Computed values

Q: What does r2SCAN meta-GGA give for Ca3Ga2Al3 (P63/mmc)?
A: The free-carrier plasma energy without interband screening is 3.45 eV, the smallest principal Drude plasma energy ħω_p is 3.22 eV, the energy of the lowest plasmon mode is 12.71 eV, the solar energy absorption of an opaque layer is 42 %, the daylight transmittance of a 10 nm film is 21 % and the energy width ΔE of the hyperbolic window is 0.00 eV.

Task: estimate the HSE06 hybrid DFT result for the (010) surface of AlVO4 (P-1) (ending in O over AlVO (out of Al2VO2), O and O, from the bulk band edges).
Answer: CBM depth below vacuum 3.93 eV

Q: What does r2SCAN meta-GGA give for CaRh3Si2 (P6/mmm, No. 191)?
A: The average net Bader charge per Ca atom is 1.45 e, the average net Bader charge per Rh atom is -0.92 e and the average net Bader charge per Si atom is 0.66 e.

Task: estimate the r2SCAN meta-GGA result for the (100) surface of Y6Pt13Ga4 (Im-3m) (ending in 4 Pt over Y and, on the other side, ending in Y4Pt5 over 4 Pt).
Answer: avg. surface energy γs 1.55 J/m^2 and tensile surface stress averaged over both faces and all in-plane directions 0.8 N/m

Q: What does r2SCAN meta-GGA give for Ag2InBS4 (I-4)?
A: The average volume per atom is 20.2 A^3/atom.

Task: estimate the HSE06+SOC result for conduction-band electrons in Sr2ScGaS5 (Cmc21, No. 36).
Answer: thermoelectric power at 600 K and a carrier density of 1e+18 cm⁻³ -565 uV/K, thermoelectric power at 600 K and a carrier density of 1e+19 cm⁻³ -369 uV/K, thermoelectric power at 600 K and a carrier density of 1e+20 cm⁻³ -190 uV/K and thermoelectric power at 600 K and a carrier density of 1e+21 cm⁻³ -53 uV/K

Q: What does r²SCAN+rVV10 give for RaHCl (P4/nmm)?
A: The hole effective mass in the ab plane is 6.3 m_0 and the effective mass of holes in the c direction is 0.80 m_0.

Task: estimate the r²SCAN+U result for Rb3Mn2Cl4F3 (Imm2, No. 44).
Answer: mean combined spin moment of each Mn atom and the polarization it induces 5 Bohr magnetons

Task: estimate the r2SCAN meta-GGA result for KH4F5 (I41/a) (remark: without LO-TO splitting).
Answer: ω_max(Γ) 3403 cm-1

Task: estimate the PBEsol+DMFT result for MoCu5 (Cmmm, No. 65).
Answer: maximum long-time d-shell magnetic moment in the paramagnetic phase 0.403 Bohr magnetons, largest equal-time local magnetic moment of any d shell 1.858 Bohr magnetons and mass enhancement factor 1.223

Q: What does r²SCAN+rVV10 with HSE06 band edges give for P42/mnm SnO2(100) on Pn-3m SiC2N4(100), fit 4?
A: The valence-band offset (film minus the substrate) is -1.12 eV and the conduction-band offset (film minus the substrate) is -3.83 eV.

Task: estimate the r2SCAN meta-GGA result for CeY2PuSe4 (P2/m).
Answer: magnitude of ms(Ce) with SOC 1.13 Bohr magnetons, magnitude of ms(Pu) with SOC 5.02 Bohr magnetons and total spin magnetic moment with spin-orbit coupling 6.89 μB per formula unit

Q: What does r2SCAN meta-GGA give for BiCuO3 (Pnma, No. 62)?
A: The Fröhlich polaron constant α of conduction electrons is 1.54, the polaron binding energy E_pol (electron) is 56 meV, the electron polaron effective mass is 2.2 m_0 and the effective longitudinal optical phonon frequency is 36 meV.

Q: What does r²SCAN+rVV10 give for C16H17NO4S2 (P-1)?
A: The electron effective mass mn* (density of states) is 2.7 m_0, the conduction band effective density of states Nc at room temperature is 1.1e+20 per cm³, the splitting between the lowest and second-lowest conduction bands is 0.11 eV, the valence-band hole effective mass is 10 m_0, the hole density-of-states effective mass is 8.6 m_0 and the effective density of states in the valence band at room temperature is 6.3e+20 per cm³.

Task: estimate the r²SCAN+U result for Y18FeMo5O36 (P-3, No. 147).
Answer: B0 158 GPa

Q: What does r2SCAN meta-GGA give for SrRh2Ir3 (P6/mmm, No. 191)?
A: The single-crystal elastic constant C11 is 296 GPa, the single-crystal elastic constant C12 is 130 GPa, the single-crystal elastic constant C13 is 148 GPa, the single-crystal elastic constant C33 is 398 GPa and the single-crystal elastic constant C44 is 80.4 GPa.